Calculated properties

At the MACE-MPA-0 (machine-learned potential) level, AlAuPt$_2$ (P4/mmm) shows a B$_0$ of 177 GPa.
At the DFT-r2SCAN level, OZn (F$\bar{4}$3m) shows a B$_0$ of 150 GPa. When OZn (P63mc) is measured, the bulk modulus is 144.7 GPa (optical interferometry).